DFT results

Within HSE06+D3, Mo1 Te2 in R3m is found to have a unit cell volume (hexagonal axes, 9 atoms) of 207.5 Å³ and a volume per atom of 23.06 Å³. Pt1 S2 Se4 Sn2 in C2/m was studied in PET-OMat-S+D3(BJ) (machine-learned potential) (remark: doubtful: it relaxed to a cell whose proportions differ from the given one's by over 8%), where its unit cell volume equals 406.3 Å³ and its number of atoms in the cell equals 18. TlGaTe2 in I4/mcm was studied in PET-OMat-S (machine-learned potential), where its unit cell volume equals 519.6 Å³ and its number of atoms in the cell equals 16. Within DFT (r2SCAN), Cu2 Li1 P1 S4 in Pmn21 is found to have a unit cell volume (Z = 2) of 286.4 Å³.